Computed values

* orthorhombic potassium strontium cadmium antimonide K2SrCdSb2 (Pmc2_1): r2SCAN+SOC spin-orbit-induced spin splitting in the valence band 9 meV, VB spin-splitting coefficient α 0.44 eV Å, spin splitting Δ_CB 1 meV, CB spin-splitting coefficient α 0.18 eV Å